Simulation summary

1. monoclinic lanthanum orthotellurate (space group #4): derived from HSE06, and from the study of self-trapping (r²SCAN, with the carrier's self-interaction removed), with any spin-orbit correction calculated energy gap, corrected for any spin-orbit coupling, minus the depth of the self-trapped electron state below the CBM 2.04 eV
2. rhombohedral Mg3MoO6 (space group #148): derived from HSE06, and from the study of self-trapping (r²SCAN, with the carrier's self-interaction removed), with any spin-orbit correction calculated energy gap, corrected for any spin-orbit coupling, minus the depth of the self-trapped electron state below the CBM 2.16 eV